Computed values

According to r²SCAN, NdPtGa [Pnma, No. 62] has a plasma frequency ω_p of 3.56 eV, a √⟨v_F²⟩ of 4.32 ×10⁵ m/s, an electrical resistivity times electron MFP of 18.0 ×10⁻¹⁶ Ω m², a lowest free-carrier plasma energy of 2.92 eV, a Drude plasma energy (maximum over directions) of 3.99 eV and a resistivity–mean free path product along the best axis of 14.7 ×10⁻¹⁶ Ω m².
According to r²SCAN, Co2ZnSi [Fm-3m, No. 225] has a plasma frequency ω_p of 4.80 eV, a √⟨v_F²⟩ of 5.67 ×10⁵ m/s and an electrical resistivity times electron MFP of 13.0 ×10⁻¹⁶ Ω m².